{"compound": "Ca2Rh3Ga", "space_group": "R-3m", "method": "r2SCAN meta-GGA", "distance to the convex hull [meV/atom]": 0.0, "cohesive energy E_c [eV atom⁻¹]": 4.53, "DOS at the Fermi level [per eV per atom]": 0.41, "bare electronic specific heat coefficient γ [mJ/(mol K²)]": 5.76, "theoretical density [g/cc]": 7.18}
{"compound": "ScIrAl", "space_group": "Pnma", "method": "r2SCAN meta-GGA", "distance to the convex hull [meV/atom]": 21, "cohesive energy E_c [eV atom⁻¹]": 5.95, "DOS at the Fermi level [per eV per atom]": 0.54, "bare electronic specific heat coefficient γ [mJ/(mol K²)]": 3.81, "theoretical density [g/cc]": 8.58, "formation energy with SOC [eV atom⁻¹]": -1.027}
{"compound": "Ti5NiRu4", "space_group": "P4/mmm", "method": "r2SCAN meta-GGA", "distance to the convex hull [meV/atom]": 17, "cohesive energy E_c [eV atom⁻¹]": 6.06, "DOS at the Fermi level [per eV per atom]": 0.35, "bare electronic specific heat coefficient γ [mJ/(mol K²)]": 8.2, "theoretical density [g/cc]": 8.20}
{"compound": "Eu6RuO12", "space_group": "R-3", "method": "r2SCAN meta-GGA", "distance to the convex hull [meV/atom]": 0.0, "cohesive energy E_c [eV atom⁻¹]": 5.56, "DOS at the Fermi level [per eV per atom]": 0.56, "bare electronic specific heat coefficient γ [mJ/(mol K²)]": 24.9, "theoretical density [g/cc]": 7.49}
{"compound": "In6Se3S2", "space_group": "R-3m", "method": "r2SCAN+rVV10", "distance to the convex hull [meV/atom]": 82, "cohesive energy E_c [eV atom⁻¹]": 3.27, "DOS at the Fermi level [per eV per atom]": 0.19, "bare electronic specific heat coefficient γ [mJ/(mol K²)]": 5.1, "theoretical density [g/cc]": 5.94}
{"compound": "CuV6O15", "space_group": "P1", "method": "r2SCAN+U", "distance to the convex hull [meV/atom]": 17, "DOS at the Fermi level [per eV per atom]": 0.21, "bare electronic specific heat coefficient γ [mJ/(mol K²)]": 10.8, "theoretical density [g/cc]": 3.86}
{"compound": "NiCuZnAl", "space_group": "F-43m", "method": "r2SCAN meta-GGA", "distance to the convex hull [meV/atom]": 67, "cohesive energy E_c [eV atom⁻¹]": 3.73, "DOS at the Fermi level [per eV per atom]": 0.32, "bare electronic specific heat coefficient γ [mJ/(mol K²)]": 3.00, "theoretical density [g/cc]": 7.35}
{"compound": "FePd6Bi", "space_group": "Fm-3m", "method": "r2SCAN meta-GGA", "distance to the convex hull [meV/atom]": 41, "cohesive energy E_c [eV atom⁻¹]": 4.10, "DOS at the Fermi level [per eV per atom]": 0.18, "bare electronic specific heat coefficient γ [mJ/(mol K²)]": 3.44, "theoretical density [g/cc]": 11.87, "formation energy with SOC [eV atom⁻¹]": -0.126}
{"compound": "Y2FePt4Ge3", "space_group": "P-4m2", "method": "r2SCAN meta-GGA", "distance to the convex hull [meV/atom]": 26, "cohesive energy E_c [eV atom⁻¹]": 5.62, "DOS at the Fermi level [per eV per atom]": 0.40, "bare electronic specific heat coefficient γ [mJ/(mol K²)]": 9.4, "theoretical density [g/cc]": 11.28, "formation energy with SOC [eV atom⁻¹]": -0.880}
{"compound": "CaCu2AlSi", "space_group": "Imm2", "method": "r2SCAN meta-GGA", "distance to the convex hull [meV/atom]": 69, "cohesive energy E_c [eV atom⁻¹]": 3.97, "DOS at the Fermi level [per eV per atom]": 0.37, "bare electronic specific heat coefficient γ [mJ/(mol K²)]": 4.40, "theoretical density [g/cc]": 4.36}
{"compound": "Sb11S18", "space_group": "P1", "method": "r2SCAN+rVV10", "distance to the convex hull [meV/atom]": 84, "cohesive energy E_c [eV atom⁻¹]": 3.19, "DOS at the Fermi level [per eV per atom]": 0.20, "bare electronic specific heat coefficient γ [mJ/(mol K²)]": 13.3, "theoretical density [g/cc]": 4.32, "formation energy with SOC [eV atom⁻¹]": -0.209}
{"compound": "Ca16Mg12Pd", "space_group": "Cm", "method": "r2SCAN meta-GGA", "distance to the convex hull [meV/atom]": 72, "cohesive energy E_c [eV atom⁻¹]": 2.07, "DOS at the Fermi level [per eV per atom]": 0.74, "bare electronic specific heat coefficient γ [mJ/(mol K²)]": 50.5, "theoretical density [g/cc]": 1.85}